Computed values

1. Sn3Si5 (space group P-4m2): LDA volume 24.5 Å³ per atom
2. orthorhombic Zn₄Pd₄Tm₃ (space group Immm): PBE bulk modulus 96 GPa